Calculated properties

r2SCAN predicts that amorphous Si94Ti6 oxide (remark: a learned potential made the glass) has a formation energy E$_{f}$ of -2.930 eV atom⁻¹. r²SCAN+D3 predicts that Ge$_{0.09}$Si$_{0.18}$Te$_{0.73}$ glass (remark: a learned potential made the glass) has a formation energy E$_{f}$ of 0.039 eV atom⁻¹. r2SCAN predicts that Al$_{0.52}$Sc$_{0.27}$Mg$_{0.21}$O$_{1.4}$ glass (remark: a learned potential made the glass) has a formation energy E$_{f}$ of -3.224 eV atom⁻¹.